Calculated properties

| Compound | Space group | Method | Result |
|---|---|---|---|
| BiNiPt | P3̄m1 | r2SCAN+rVV10 | 6p orbital population per Bi atom (occupied states) 3.1; normalized first moment of the occupied Bi 6p projected density of states about EF -3.14 eV |
| Cl₆Ga₂Pb | C2/c | r2SCAN+rVV10 | 3p orbital population per Cl atom (occupied states) 5.4; occupied Cl 3p band center relative to the valence band maximum -2.57 eV |
| B₃Os₂ | P6₃/mmc | r2SCAN | 5d orbital population per Os atom (occupied states) 6.7; normalized first moment of the occupied Os 5d projected density of states about EF -4.87 eV; 2p orbital population per B atom (occupied states) 2.4; normalized first moment of the occupied B 2p projected density of states about EF -6.11 eV |
| K₃SbSm₂Te₆ | C2/m | r2SCAN+rVV10 | 5s orbital population per Te atom (occupied states) 1.8; occupied Te 5s band center relative to the valence band maximum -10.04 eV; 5p orbital population per Te atom (occupied states) 4.8; occupied Te 5p band center relative to the valence band maximum -1.48 eV |
| Ag₂AlMg₃ | P4/mmm | r2SCAN | 4d orbital population per Ag atom (occupied states) 9.9; normalized first moment of the occupied Ag 4d projected density of states about EF -5.49 eV; 3p orbital population per Al atom (occupied states) 3.1; normalized first moment of the occupied Al 3p projected density of states about EF -3.04 eV |
| Ba2AgZn6Al | C2/m | r2SCAN | 3p orbital population per Al atom (occupied states) 3.7; normalized first moment of the occupied Al 3p projected density of states about EF -2.60 eV |
| Au₃BaSn₄ | P4/mmm | r2SCAN | 5p orbital population per Sn atom (occupied states) 2.7; normalized first moment of the occupied Sn 5p projected density of states about EF -3.40 eV |
| AsBa₄I₂Rh | P2/m | r2SCAN+rVV10 | 4p orbital population per As atom (occupied states) 5.0; occupied As 4p band center relative to the valence band maximum -0.61 eV; 5p orbital population per I atom (occupied states) 5.7; occupied I 5p band center relative to the valence band maximum -3.60 eV |
| AsMnNa | P4/nmm | r2SCAN | 3d orbital population per Mn atom (occupied states) 5.5; occupied Mn 3d band center relative to the valence band maximum -2.99 eV; 4s orbital population per As atom (occupied states) 1.7; occupied As 4s band center relative to the valence band maximum -10.73 eV; 4p orbital population per As atom (occupied states) 4.5; occupied As 4p band center relative to the valence band maximum -2.55 eV |
| SnWO4 | P21/c | r2SCAN | 5s orbital population per Sn atom (occupied states) 1.7; occupied Sn 5s band center relative to the valence band maximum -3.46 eV; 5p orbital population per Sn atom (occupied states) 0.9; occupied Sn 5p band center relative to the valence band maximum -3.74 eV; 5d orbital population per W atom (occupied states) 3.1; occupied W 5d band center relative to the valence band maximum -5.24 eV |
| SbSrZr | P4/nmm | r2SCAN+rVV10 | 4d orbital population per Zr atom (occupied states) 3.3; normalized first moment of the occupied Zr 4d projected density of states about EF -1.28 eV; 5s orbital population per Sb atom (occupied states) 1.6; normalized first moment of the occupied Sb 5s projected density of states about EF -9.69 eV; 5p orbital population per Sb atom (occupied states) 4.3; normalized first moment of the occupied Sb 5p projected density of states about EF -2.95 eV |
| Li3Tl(NO3)4 | R32 | r2SCAN | 2p orbital population per O atom (occupied states) 4.5; occupied O 2p band center relative to the valence band maximum -3.51 eV |
| C18H16N2O2 | Pnc2 | r2SCAN+rVV10 | 2p orbital population per N atom (occupied states) 3.5; occupied N 2p band center relative to the valence band maximum -4.69 eV |
| La6Ag3Al | P21/m | r2SCAN | 5d orbital population per La atom (occupied states) 2.3; normalized first moment of the occupied La 5d projected density of states about EF -1.36 eV; 4f orbital population per La atom (occupied states) 0.1; normalized first moment of the occupied La 4f projected density of states about EF -1.11 eV; 4d orbital population per Ag atom (occupied states) 9.7; normalized first moment of the occupied Ag 4d projected density of states about EF -5.07 eV |
| Ba3Pd2As4 | C2/m | r2SCAN+rVV10 | 4p orbital population per As atom (occupied states) 4.0; normalized first moment of the occupied As 4p projected density of states about EF -2.78 eV |
| GaNiZr | P6̄2m | r2SCAN | 4d orbital population per Zr atom (occupied states) 3.1; normalized first moment of the occupied Zr 4d projected density of states about EF -2.47 eV; 3d orbital population per Ni atom (occupied states) 8.8; normalized first moment of the occupied Ni 3d projected density of states about EF -2.38 eV; 4s orbital population per Ga atom (occupied states) 1.1; normalized first moment of the occupied Ga 4s projected density of states about EF -7.05 eV |